Crystal  Space group  System  Functional  Remark  Result
double perovskite Sr2DyNbO6  -  point defect Li_Sr  DD-RSH-CAM  4f levels left out  transition level above valence band (+1/-1) 1.86 eV; transition level below conduction band (+1/-1) 4.30 eV
TlBiTe2  #166  point defect F_Te  r2SCAN+rVV10 with HSE06 band edges  further charges may be stable  transition level above valence band (+1/-3) 0.58 eV; transition level below conduction band (+1/-3) 0.09 eV
8H-SiC  P63mc  interstitial H  hybrid DFT (HSE06)  -  transition level above valence band (+1/-1) 1.79 eV; transition level below conduction band (+1/-1) 0.86 eV
Ga4AlSb5  R3m  C on Sb's site, site 3a at 0 0 0.85  r2SCAN+rVV10 with HSE06 band edges  -  transition level above valence band (0/-1) 0.02 eV; transition level below conduction band (0/-1) 0.94 eV
Be2Ge2AsP3  C2  Sb on Ge's site  DD-RSH-CAM  -  transition level above valence band (+1/0) 1.48 eV; transition level below conduction band (+1/0) 0.04 eV
Sr4BiI5  C2/m  Bi vacancy  DD-RSH-CAM  further charges may be stable  transition level above valence band (+3/+2) 0.33 eV; transition level below conduction band (+3/+2) 2.37 eV; transition level above valence band (+2/+1) 0.74 eV; transition level below conduction band (+2/+1) 1.96 eV; transition level above valence band (+1/0) 2.59 eV; transition level below conduction band (+1/0) 0.11 eV
BaBi2B4O10  #14  point defect Bi_Ba  hybrid DFT (HSE06)  further charges may be stable  transition level above valence band (+1/0) 3.25 eV; transition level below conduction band (+1/0) 1.45 eV
non-crystalline Nb28.57O71.43  -  point defect Hf_Nb, mean of the individual site values  DFT (r2SCAN)  the same calculation in HSE06 failed its lab check; a learned potential made the glass  transition level above valence band (0/-1) 0.43 eV; transition level above valence band (-1/-2) 3.22 eV
scheelite-type DyNbO4  -  point defect Zr_Dy  r2SCAN with HSE06 band edges  further charges may be stable; 4f levels left out  transition level above valence band (+1/0) 4.37 eV; transition level below conduction band (+1/0) 1.08 eV
W2MoSe6  #187  point defect V_Mo  r2SCAN+rVV10 with HSE06 band edges  -  transition level above valence band (-2/-3) 1.01 eV; transition level below conduction band (-2/-3) 0.52 eV; transition level above valence band (-3/-4) 1.38 eV; transition level below conduction band (-3/-4) 0.16 eV
ordered Mg0.2Cd0.8Te  #119  point defect In_Cd, Wyck. 4e, frac. coords [0, 0, 0.2]  hybrid DFT (HSE06)  further charges may be stable  transition level above valence band (+1/0) 1.84 eV; transition level below conduction band (+1/0) 0.02 eV
rock-salt BaO  Fm-3m  N on O's site  r2SCAN with HSE06 band edges  -  transition level above valence band (0/-1) 2.20 eV; transition level below conduction band (0/-1) 1.12 eV